Simulation summary

GdPd₃ in Pm3̄m by optB86b-vdW (remark: in its own antiferromagnetic order) => magnetic moment 0.00 μB/formula unit
Sc₃MgIn₄ in I4/mmm by r2SCAN (remark: the magnetic order is undecided) => net magnetic moment per f.u. 0.98 μB
Al8SbAs7 in F-43m by r2SCAN+rVV10 => net magnetic moment 0.00 μB/formula unit
RbZnMnCl₅ in C2/c by r2SCAN+U+rVV10 => total moment μ_tot 0.00 μB per formula unit
MnBr₂ in P3̄m1 by RPBE (remark: in its own antiferromagnetic order) => magnetic moment 0.00 μB/formula unit
Pb₂NiAsO₆ in I4/mmm by r2SCAN => total magnetic moment 0.00 μB/formula unit
Li2Sc2Zr5N8 in P-3m1 by r2SCAN => net magnetic moment 0.00 μB/formula unit
CeFe₂BeB₅ in Imm2 by r2SCAN => total magnetic moment per formula unit 0.00 μB
VMoN₂ in P4/mmm by PBE => magnetic moment per formula unit 0.36 μB
ScMn₂Pt₅B₂ in P4/mbm by PBE => magnetic moment 0.00 μB/formula unit
Ge23Si4 in Imma by r2SCAN+rVV10 => total magnetic moment 0.00 μB per formula unit
ErPdAsP in P4/nmm by MS1 (remark: another spin order may be lower) => net magnetic moment 2.56 μB/formula unit
AlCrV₂O₈ in P1̄ by r2SCAN+U => net magnetic moment 0.00 μB/formula unit
Y₂CH₂ in P3̄m1 by PBE => total magnetic moment 0.00 μB/formula unit
CuNiF7 in P-1 by r2SCAN => magnetic moment 0.00 μB per formula unit
Sr₂YFe₃O₈ in P4/mmm by r2SCAN => net magnetic moment per f.u. 0.00 μB
Pd₂Se₃ in Pmmn by r2SCAN => magnetic moment per formula unit 0.00 μB
ZnSnAsP in I2₁2₁2₁ by r2SCAN+rVV10 => magnetic moment per formula unit 0.00 μB
LaPtGe in Amm2 by r2SCAN => magnetic moment 0.00 μB/formula unit
InAs in Pbam by r2SCAN+rVV10 => magnetic moment per formula unit 0.00 μB
Li₆MgTe₄ in P4₂/nmc by r2SCAN => magnetic moment 0.00 μB per formula unit
ZrTe₂Br₂ in C2/m by HSE06+D3 => magnetic moment per formula unit 0.00 μB
Eu2MgTaO6 in P21/c by r2SCAN => magnetic moment 13.0 μB/formula unit
CrAlSe₃ in Cmc2₁ by rVV10 => net moment per formula unit 3.0 μB
Fe₅B₂ in C2/c by PBE => total spin moment per formula unit 9.75 μB
PrInO3 in Pnma by HSE06 (remark: 4f moments left out) => magnetic moment 0.00 μB/formula unit
GdCuMg₂Mo₆O₁₆ in P3m1 by r2SCAN+U (remark: the magnetic order is undecided) => magnetic moment per formula unit 7.00 μB
Tl₄MoO₅ in I4̄ by r2SCAN => total spin moment 0.00 μB/formula unit
Cs₆PtSeI₂ in P4mm by r2SCAN+rVV10 => net magnetic moment 0.00 μB/formula unit
FeRhCoSi in F4̄3m by HSE12s => magnetic moment 6.0 μB per formula unit
MnSe in P6₃/mmc by PBE => net moment per formula unit 0.00 μB
NiBO₃ in R3̄ by r2SCAN+rVV10 => total spin moment 1.0 μB per formula unit